Al(100)/1L WSSe (S side down) by r²SCAN+rVV10 -> ideal work of separation (unrelaxed) 0.389 J/m^2, monolayer–substrate separation 3.13 Å, contact work function 4.40 eV, change in E_vac after adding the 2D layer -0.552 eV
monolayer HfSe2 on Ir(111) by r²SCAN+rVV10 (remark: the sheet didn't stay whole) -> ideal work of separation (unrelaxed) 1.85 J/m^2, monolayer–substrate separation 2.43 Å, contact work function 5.59 eV, change in E_vac after adding the 2D layer -0.694 eV
Pd(100)/1L SnO by r²SCAN+rVV10 (remark: the sheet didn't stay whole) -> ideal work of separation (unrelaxed) 2.57 J/m^2, monolayer–substrate separation 2.08 Å, contact work function 5.14 eV, change in E_vac after adding the 2D layer -0.857 eV
monolayer BiOI on TiTe2 by r²SCAN+rVV10 -> ideal work of separation (unrelaxed) 0.219 J/m^2, monolayer–substrate separation 3.724 Å, contact work function 5.073 eV, change in E_vac after adding the 2D layer -0.099 eV